r²SCAN+rVV10 gives a-Ge0.74Bi0.2Al0.06O1.87 (remark: a learned potential made the glass) a vibrational entropy S_vib at 300 K of 2.50 k_B per atom and a zero-point energy of 74.4 meV/atom. r²SCAN gives BaCu3In2 (Cmcm) a distance to the convex hull of 165 meV/atom, a cohesive energy of 3.25 eV per atom, a N(EF) of 0.44 per eV per atom, a bare linear specific-heat coefficient γb of 6.24 mJ/(mol K²) and a mass density of 7.12 g/cm³. r²SCAN predicts that Y6GeTe2S3 (C2/m) has a distance to the convex hull of 48 meV/atom, a cohesive energy of 5.35 eV per atom, a N(EF) of 0.36 per eV per atom, a bare linear specific-heat coefficient γb of 10.2 mJ/(mol K²), a mass density of 5.39 g/cm³ and a heat of formation with spin-orbit effects included of -1.845 eV per atom. r²SCAN gives MnCoSn (Pmmn) a distance to the convex hull of 118 meV/atom, a cohesive energy of 3.76 eV per atom, a N(EF) of 0.37 per eV per atom, a bare linear specific-heat coefficient γb of 2.61 mJ/(mol K²), a mass density of 8.31 g/cm³ and a heat of formation with spin-orbit effects included of -0.015 eV per atom. Experimentally, MnCoSn (Ni2In type, P63/mmc) has a density of 9.17 g/cm³ (295 K, X-ray density, X-ray powder diffraction). r²SCAN predicts that Fe6Ni5Ir (Cmmm) has a distance to the convex hull of 38 meV/atom, a cohesive energy of 4.96 eV per atom, a N(EF) of 0.71 per eV per atom, a bare linear specific-heat coefficient γb of 20.2 mJ/(mol K²), a mass density of 9.80 g/cm³ and a heat of formation with spin-orbit effects included of -0.095 eV per atom. r²SCAN predicts that BaLa2ScO5 (Immm) has a distance to the convex hull of 58 meV/atom, a cohesive energy of 6.55 eV per atom, a N(EF) of 0.16 per eV per atom, a bare linear specific-heat coefficient γb of 3.33 mJ/(mol K²) and a mass density of 6.16 g/cm³. PBEsol+DMFT gives Ni7GeAs2 (I4/mmm) an electronic heat capacity coefficient of 14.94 mJ/(mol K²). r²SCAN gives SrRh6Sn3Si (P-6m2) a distance to the convex hull of 0.0 meV/atom, a cohesive energy of 5.08 eV per atom, a N(EF) of 0.53 per eV per atom, a bare linear specific-heat coefficient γb of 13.8 mJ/(mol K²), a mass density of 9.42 g/cm³ and a heat of formation with spin-orbit effects included of -0.635 eV per atom. r²SCAN gives Ca3Pd2Pt (Cmmm) a distance to the convex hull of 21 meV/atom, a cohesive energy of 4.12 eV per atom, a N(EF) of 0.30 per eV per atom, a bare linear specific-heat coefficient γb of 4.26 mJ/(mol K²), a mass density of 6.88 g/cm³ and a heat of formation with spin-orbit effects included of -0.734 eV per atom. r²SCAN+rVV10 predicts that La4PTeSe2 (P2/m) has a distance to the convex hull of 27 meV/atom, a cohesive energy of 5.62 eV per atom, a N(EF) of 0.46 per eV per atom, a bare linear specific-heat coefficient γb of 8.72 mJ/(mol K²), a mass density of 6.15 g/cm³ and a heat of formation with spin-orbit effects included of -2.073 eV per atom. r²SCAN+rVV10 predicts that BaAg2SnSe3S (P1) has a phonon entropy Sph(50 K) of 73.6 J/(mol K), a phonon entropy Sph(100 K) of 160.8 J/(mol K), a phonon entropy Sph(200 K) of 277.6 J/(mol K), a phonon entropy Sph(298 K) of 352.8 J/(mol K), a phonon entropy Sph(600 K) of 489.6 J/(mol K) and a phonon entropy Sph(1000 K) of 590.4 J/(mol K). PBEsol+DMFT predicts that ordered HfTa0.5Nb0.5C2 (Cmmm) has an electronic heat capacity coefficient of 2.844 mJ/(mol K²). PBEsol+DMFT gives Co2AsTe2 (P63/mmc) an electronic heat capacity coefficient of 7.085 mJ/(mol K²). r²SCAN predicts that KTeOF3 (P42/n) has a phonon entropy Sph(50 K) of 24.0 J/(mol K), a phonon entropy Sph(100 K) of 63.0 J/(mol K), a phonon entropy Sph(200 K) of 127.8 J/(mol K), a phonon entropy Sph(298 K) of 175.8 J/(mol K), a phonon entropy Sph(600 K) of 271.8 J/(mol K) and a phonon entropy Sph(1000 K) of 345.6 J/(mol K). r²SCAN predicts that SbO2 (Pna21) has a phonon entropy Sph(50 K) of 0.16 k_B per atom, a phonon entropy Sph(100 K) of 0.59 k_B per atom, a phonon entropy Sph(200 K) of 1.54 k_B per atom, a phonon entropy Sph(298 K) of 2.36 k_B per atom, a phonon entropy Sph(600 K) of 4.15 k_B per atom and a phonon entropy Sph(1000 K) of 5.60 k_B per atom. In the lab, it shows a standard entropy of 127 J/(mol K) for Sb2O4 (orthorhombic). r²SCAN predicts that MoPd4 (I4/m) has a distance to the convex hull of 11 meV/atom, a cohesive energy of 4.48 eV per atom, a N(EF) of 0.89 per eV per atom, a bare linear specific-heat coefficient γb of 10.50 mJ/(mol K²) and a mass density of 11.7 g/cm³. r²SCAN predicts that Li4Y5Tl4 (I4/m) has a distance to the convex hull of 9 meV/atom, a cohesive energy of 3.09 eV per atom, a N(EF) of 0.35 per eV per atom, a bare linear specific-heat coefficient γb of 10.7 mJ/(mol K²), a mass density of 6.54 g/cm³ and a heat of formation with spin-orbit effects included of -0.427 eV per atom. r²SCAN predicts that ScMgNiPt (F-43m) has a distance to the convex hull of 47 meV/atom, a cohesive energy of 4.76 eV per atom, a N(EF) of 0.61 per eV per atom, a bare linear specific-heat coefficient γb of 5.72 mJ/(mol K²), a mass density of 8.54 g/cm³ and a heat of formation with spin-orbit effects included of -0.734 eV per atom. r²SCAN predicts that V5GeSi2 (I4/mcm) has a distance to the convex hull of 33 meV/atom, a cohesive energy of 5.10 eV per atom, a N(EF) of 0.54 per eV per atom, a bare linear specific-heat coefficient γb of 10.16 mJ/(mol K²) and a mass density of 6.01 g/cm³. PET-OMat, harmonic, at constant volume, on a structure that the potential relaxed and DFT didn't gives CuZr2O5 (Cmmm) a MLIP harmonic CV(298 K) of 159.2 J/(mol K). r²SCAN predicts that BaGdB12 (P4/mmm) has a distance to the convex hull of 0.0 meV/atom, a cohesive energy of 6.24 eV per atom, a N(EF) of 0.09 per eV per atom, a bare linear specific-heat coefficient γb of 2.8 mJ/(mol K²) and a mass density of 4.83 g/cm³. r²SCAN predicts that Ba4InTaO8 (Cmmm) has a phonon entropy Sph(50 K) of 39 J/(mol K), a phonon entropy Sph(100 K) of 126 J/(mol K), a phonon entropy Sph(200 K) of 276 J/(mol K), a phonon entropy Sph(298 K) of 388 J/(mol K), a phonon entropy Sph(600 K) of 610 J/(mol K) and a phonon entropy Sph(1000 K) of 784 J/(mol K). r²SCAN+rVV10 gives Cu2MoSe4 (I-42m) a phonon entropy Sph(50 K) of 35.7 J/(mol K), a phonon entropy Sph(100 K) of 93.1 J/(mol K), a phonon entropy Sph(200 K) of 185.5 J/(mol K), a phonon entropy Sph(298 K) of 248.5 J/(mol K), a phonon entropy Sph(600 K) of 366.1 J/(mol K) and a phonon entropy Sph(1000 K) of 454.3 J/(mol K). r²SCAN predicts that Ca2Pt3GaAl4 (P-4m2) has a distance to the convex hull of 53 meV/atom, a cohesive energy of 4.78 eV per atom, a N(EF) of 0.45 per eV per atom, a bare linear specific-heat coefficient γb of 10.6 mJ/(mol K²), a mass density of 7.43 g/cm³ and a heat of formation with spin-orbit effects included of -0.921 eV per atom.